C20H40Cl2CoN8O6 (P-1)
functional: r²SCAN+rVV10
shortest H–O distance: 0.97 Å
shortest H–C distance: 1.07 Å
shortest N–C distance: 1.32 Å
shortest N–Co distance: 2.10 Å
shortest H–Cl distance: 2.15 Å

SrSnV2O8 (P-3m1)
functional: r2SCAN
shortest V–O distance: 1.63 Å
shortest Sn–O distance: 2.03 Å
shortest Sr–O distance: 2.64 Å

Li4O4Pb (Cmcm)
functional: r2SCAN
shortest Li–O distance: 1.93 Å
shortest Pb–O distance: 2.08 Å

C6I17Pr12 (C2/c)
functional: r²SCAN+rVV10
nearest-neighbour C–C distance: 1.38 Å
shortest Pr–C distance: 2.33 Å
shortest Pr–I distance: 3.05 Å

ZrAu4 (I4/m)
functional: r2SCAN
nearest-neighbour Au–Au distance: 2.88 Å
shortest Zr–Au distance: 2.93 Å

N4Na3O12Tl (R32)
functional: r2SCAN
shortest N–O distance: 1.25 Å
shortest Na–O distance: 2.32 Å
shortest Tl–O distance: 2.77 Å

MgFeP (Pnma)
functional: r2SCAN
shortest Fe–P distance: 2.39 Å
shortest Mg–P distance: 2.62 Å

Ag3Mg2Sc (P4/mmm)
functional: r2SCAN
shortest Mg–Ag distance: 2.87 Å
shortest Sc–Ag distance: 2.94 Å

SbSrZn (C2/m)
functional: r²SCAN+rVV10
nearest-neighbour Zn–Zn distance: 2.56 Å
shortest Zn–Sb distance: 2.78 Å
shortest Sr–Sb distance: 3.23 Å

Na3ScSe6Y2 (C2/m)
functional: r²SCAN+rVV10
shortest Sc–Se distance: 2.74 Å
shortest Y–Se distance: 2.85 Å
shortest Na–Se distance: 2.95 Å

Br8In2RbTl (I-4)
functional: r²SCAN+rVV10
shortest In–Br distance: 2.53 Å
shortest Tl–Br distance: 3.36 Å
shortest Rb–Br distance: 3.42 Å

C3MoSc2 (Pbam)
functional: r2SCAN
nearest-neighbour C–C distance: 1.52 Å
shortest Mo–C distance: 2.07 Å
shortest Sc–C distance: 2.25 Å

Ba3Mg2Sn9 (Immm)
functional: r2SCAN
nearest-neighbour Sn–Sn distance: 2.93 Å
shortest Mg–Sn distance: 3.01 Å
shortest Ba–Sn distance: 3.46 Å

La2O9Se3 (P-1)
functional: r2SCAN
shortest Se–O distance: 1.66 Å
shortest La–O distance: 2.41 Å

ZrMn10Si2 (P21)
functional: r2SCAN
shortest Mn–Si distance: 2.39 Å
nearest-neighbour Mn–Mn distance: 2.44 Å
shortest Zr–Mn distance: 2.90 Å

AgAuS2 (C2/m)
functional: r²SCAN+rVV10
shortest Au–S distance: 2.38 Å
shortest Ag–S distance: 2.45 Å

AcO6RhSn (P-31c)
functional: r2SCAN
shortest Rh–O distance: 1.96 Å
shortest Sn–O distance: 2.06 Å
shortest Ac–O distance: 2.54 Å

BaO7Rb2U2 (I4/mmm)
functional: r²SCAN+U
shortest U–O distance: 1.98 Å
shortest Rb–O distance: 2.84 Å
shortest Ba–O distance: 2.95 Å

DyFe2SiC (Cmcm)
functional: r2SCAN
shortest Fe–C distance: 1.82 Å
shortest Fe–Si distance: 2.37 Å
shortest Dy–C distance: 2.56 Å

Cl7In3S (P3m1)
functional: r²SCAN+rVV10
shortest In–S distance: 2.50 Å
shortest In–Cl distance: 2.54 Å

Ca3Pt4In7 (C2/m)
functional: r2SCAN
shortest Pt–In distance: 2.68 Å
shortest Ca–Pt distance: 3.17 Å

LaSc2NiIr2Sn3 (Amm2)
functional: r2SCAN
shortest Ni–Sn distance: 2.58 Å
shortest Ir–Sn distance: 2.69 Å
shortest Sc–Ir distance: 2.88 Å
shortest La–Ir distance: 2.98 Å

Ag2I6Rb2Sr (C2/m)
functional: r²SCAN+rVV10
shortest Ag–I distance: 2.72 Å
shortest Sr–I distance: 3.24 Å
shortest Rb–I distance: 3.60 Å

MnNi4V (C2/m)
functional: r2SCAN
nearest-neighbour Ni–Ni distance: 2.49 Å
shortest V–Mn distance: 2.50 Å

Ba2O24Ti11 (P1)
functional: r2SCAN
shortest Ti–O distance: 1.81 Å
shortest Ba–O distance: 2.65 Å

CKN7 (P21/c)
functional: r2SCAN
nearest-neighbour N–N distance: 1.13 Å
shortest C–N distance: 1.33 Å
shortest K–N distance: 2.84 Å

C2CsHgO6 (C2/c)
functional: r2SCAN
shortest C–O distance: 1.26 Å
shortest Hg–O distance: 2.05 Å
shortest Cs–O distance: 3.16 Å

AlPtSe4 (P2/m)
functional: r²SCAN+rVV10
shortest Pt–Se distance: 2.49 Å
shortest Al–Se distance: 2.51 Å

C12H9Cl2NO4 (P-1)
functional: r²SCAN+rVV10
shortest C–Cl distance: 1.72 Å

La5Fe2Al3 (Cmcm)
functional: r2SCAN
nearest-neighbour Fe–Fe distance: 2.35 Å
shortest Fe–Al distance: 2.53 Å
shortest La–Fe distance: 2.89 Å
shortest La–Al distance: 3.21 Å

La3AgSnS7 (P63)
functional: r2SCAN
shortest Sn–S distance: 2.36 Å
shortest Ag–S distance: 2.46 Å
shortest La–S distance: 2.94 Å

MgPtRh (Imma)
functional: r2SCAN
nearest-neighbour Rh–Rh distance: 2.57 Å
shortest Rh–Pt distance: 2.60 Å
shortest Mg–Pt distance: 3.01 Å